{"formula": "AcSF", "sg": "P4/nmm", "case": "Br(S), at the chemical potential limit most favorable to the defect", "xc": "r²SCAN with HSE06 band edges", "remark": "Its formation energy is below zero at every Fermi level, so either the crystal takes up this defect in bulk, or a competing phase that would limit it isn't listed", "formation energy with Fermi level at valence band top (charge +1) [eV]": -3.04, "formation energy with Fermi level at valence band top (charge 0) [eV]": -0.14}
{"formula": "BaRh2Sn", "sg": "Pmmn", "xc": "DFT-r2SCAN", "field gradient Vzz (Sn) [×10²¹ V/m²]": 9.79, "field gradient's asymmetry (Sn)": 0.54}
{"formula": "MnNpBr6", "sg": "R-3", "xc": "r²SCAN+U+rVV10", "sizes of spin moments (with spin-orbit coupling, Mn) [μB]": 4.54, "sizes of spin moments (with spin-orbit coupling, Np) [μB]": 2.89, "net spin moment (with spin-orbit coupling) [μB per formula unit]": 7.88}
{"formula": "BaVS3", "sg": "C2221", "case": "(110) surface, 17.2 Å film", "xc": "DFT-PBEsol", "surface energy [J/m²]": 0.33}